DFT results

formula, symmetry, functional, result
cubic MoCoSi, "F-43m, No. 216", PET-OMat-S (machine-learned potential), cell volume V 170.6 Å³; number of formula units Z 4
triclinic CrNbO5, "P-1, No. 2", r²SCAN+U+rVV10, unit cell volume (Z = 2) 150.2 Å³
orthorhombic ScRe2SiC, "Cmcm, No. 63", r²SCAN, cell volume 297.0 Å³; number of atoms in the cell 20
monoclinic LaPS4, "P2_1/c, No. 14", r²SCAN+rVV10, cell volume V 553.7 Å³; number of atoms in the cell 24
Hg4Se3Te, Amm2, BEEF-vdW, volume of the conventional unit cell (16 atoms) 536.3 Å³
orthorhombic Hf4Zr2VSb2, "Amm2, No. 38", r²SCAN, unit cell volume (18 atoms) 383.6 Å³
hexagonal BaTaO3, "P6_3/mmc, No. 194", GGA-PBEsol, volume of the conventional unit cell (Z = 4) 288.0 Å³
tetragonal Zn5S4Te, "I-4m2, No. 119", SevenNet-l3i5 (machine-learned potential), unit cell volume 439.8 Å³; number of atoms in the cell 20
orthorhombic Li3NbO4, "Pmn2_1, No. 31", r²SCAN, cell volume V 178.4 Å³; number of atoms in the cell 16
tetragonal AgZrP2, "P4/nmm, No. 129", MS-B86bl, volume of the conventional unit cell 134.7 Å³; number of formula units Z 2; volume per atom 16.84 Å³
hexagonal Ni6ZnGe, "P-6m2, No. 187", GGA-PBEsol, cell volume (8 atoms) 87.48 Å³; volume per atom 10.94 Å³
orthorhombic Nb6AgHg3, "Amm2, No. 38", HSEsol+SOC, unit cell volume 360.9 Å³; number of atoms in the cell 20; volume per atom 18.05 Å³
Pt3Cu2Al, Cmmm, optB88-vdW, volume of the unit cell (24 atoms) 340.4 Å³
cubic FeCo, "Pm-3m, No. 221", GGA-PBEsol, unit cell volume (Z = 1) 21.89 Å³; volume per atom 10.94 Å³
cubic ScHfRuFe, "F-43m, No. 216", MACE-MPA-0 (machine-learned potential), cell volume V (16 atoms) 257.9 Å³
tetragonal BaAgSF, "P4/nmm, No. 129", r²SCAN+rVV10, cell volume V 165.4 Å³; number of atoms in the cell 8